Simulation summary

Ga₂IrHf₅ (I4/mmm, #139) by HSE06 => volume of the conventional unit cell 300.5 Å³, number of atoms in the cell 16
Sn₂GeTe₃ (P-3m1, #164) by PBEsol => cell volume V (Z = 1) 175.6 Å³
ScPd2Ga (Fm-3m) by LDA => unit cell volume (Z = 4) 242.0 Å³
Al₁₀ZnO₁₆ (R3m, #160) by r²SCAN => unit cell volume (hexagonal axes, 81 atoms) 750.1 Å³, volume per atom 9.260 Å³
Pb₂AuPtLa (P4/nmm, #129) by PBEsol => unit cell volume (Z = 2) 245.3 Å³, volume per atom 24.53 Å³
SeAs₂O₆F₂ (P-3, #147) by r2SCAN+D3(BJ) => conventional cell volume (Z = 1) 154.0 Å³
β-InSe (P63/mmc) by r2SCAN+rVV10 => conventional cell volume 237.4 Å³, number of atoms in the cell 8
rhombohedral double perovskite OsCrSr₂O₆ by r2SCAN+U => unit-cell volume (hexagonal axes) 357.0 Å³, number of atoms in the cell 30